Computed values

DFT-r2SCAN gives CaCd2 [Imma] a CIELAB lightness of 86, a CIELAB red-green coordinate a* of -1, a CIE 1976 b* coordinate of 4 and a CIELAB chroma C* of 4.

DFT-HSE06 predicts that K2AcPuS4 [P2/m] has a calculated direct band gap of 2.48 eV.

DFT-r2SCAN predicts that natrochalcite-type RbCu2H3Se2O10 has an effective mass of electrons of 25.00 m₀.

r²SCAN+rVV10 predicts that C13H11BrO2 [P21] has a second-order elastic constant C44 of 2.8 GPa, a second-order elastic constant C55 of 12.5 GPa, a second-order elastic constant C66 of 4.4 GPa, a second-order elastic constant C15 of 0.6 GPa, a second-order elastic constant C25 of -0.3 GPa and a second-order elastic constant C35 of 12.6 GPa.